| formula | symmetry | case | theory | surface ionization energy [eV] |
|---|---|---|---|---|
| MgZnSi2As4 | I-4 | (1 1 0) face, outermost layer As, subsurface ZnSi, from the bulk band edges | r²SCAN | 5.5 |